Simulation summary

Formula & Space group & Method & Result \\
\hline
Pt4InHf5 & C2/m, #12 & DFT (r2SCAN) & unit cell volume (Z = 2) 421.4 Å³ \\
HfSn3SSe7 & P3m1 & DFT-LDA & unit-cell volume (12 atoms) 286.8 Å³; volume per atom 23.90 Å³ \\